Within r2SCAN meta-GGA, ordered MnNi2Ga0.5Al0.5 in P4/mmm is found to have a ΔHf of -0.4 eV/atom. CoCuIn in I4mm (at 12 GPa) was studied in HSE06 hybrid DFT, where its volume equals 13 A^3/atom.